First-principles data

At the r2SCAN with HSE06 band edges level, interstitial H in Sr2GaTaO6 [I4/m] (in the growth that favours it most) (remark: further charges may be stable) shows a formation energy with Fermi level at valence band top (charge +1) of -1.28 eV and a formation energy with Fermi level at valence band top (charge -1) of 6.66 eV.

According to r2SCAN+U, the (001) face of SrFeP2O7 [#14] (terminated by O over Sr, from the bulk band edges) has a surface ionization energy of 5.48 eV.

At the r2SCAN with independent particles and HSE06's gap, at long wavelengths level, Pb2TiO4 [P42/mbc] shows a long-wave birefringence by independent particles of 0.024 and a long-wave refractive index by independent particles of 2.38.

At the r2SCAN+rVV10 level, KZr2OTe2 [#123] shows a volume of 26.2 Å³ per atom.

At the r²SCAN level, Ba3Cu4Ga2 [C2/m] shows a calculated band gap of 0.00 eV.

At the r²SCAN level, La3Ir7Cu2 [#166] shows a field gradient Vzz (Cu) of -4.86 ×10²¹ V/m², a field gradient's asymmetry (Cu) of 0.00, a quadrupole coupling size (Cu) of 25.9 MHz and a highest NQR line (Cu) of 12.9 MHz.

According to r2SCAN with spin–orbit coupling, mobile holes (h⁺) in AgIr(SO4)2 [#12] has a Seebeck coefficient at 900 K (doping 1e+18 per cm³) of 796 μV/K, a Seebeck coefficient at 900 K (doping 1e+19 per cm³) of 598 μV/K, a Seebeck coefficient at 900 K (doping 1e+20 per cm³) of 399 μV/K and a Seebeck coefficient at 900 K (doping 1e+21 per cm³) of 195 μV/K.

According to PBE0, a tin substitutional on zinc adjacent to a tin substitutional on zinc in wurtzite ZnO has a binding energy (positive if they attract) (Sn_Zn(+1) + Sn_Zn(+1) → Sn_Zn–Sn_Zn(+2)) of 0.16 eV.

At the r²SCAN level, Sr3MnN3 [P63/m] shows a shear modulus of 36.1 GPa, a Young's modulus of 90.8 GPa, a Poisson ratio of 0.26, a density of 4.49 g/cm³, a hydrostatic bulk modulus of 60.8 GPa and a universal anisotropy index of 0.10.

At the r²SCAN level, YScSe3 [#63] shows a mean Bader charge (Y) of 1.97 e, a mean Bader charge (Sc) of 1.81 e and a mean Bader charge (Se) of -1.26 e.

According to r2SCAN+rVV10, K2NaInP2 [#72] has an elastic constant (C44) of 11.1 GPa, an elastic constant (C55) of 24.8 GPa and an elastic constant (C66) of 13.8 GPa.

According to r²SCAN, Pt3Si [#140] has a states at the Fermi level of 0.19 per eV per atom.